Computed values

crystal & symmetry & functional & average linear thermal expansion coefficient at room temperature (r2SCAN+U) [×10⁻⁶ K⁻¹] & r2SCAN+U mean CLTE, 300 K to 1000 K [×10⁻⁶ K⁻¹] & mean Grüneisen coefficient at room temperature using Hubbard-corrected r2SCAN & r2SCAN+U thermal pressure coefficient at room temperature [MPa/K] \\
\hline
LiCuO2 & I41/amd & r²SCAN+U+rVV10, quasi-harmonic to first order & 15.2 & 17.8 & 1.60 & 6.08 \\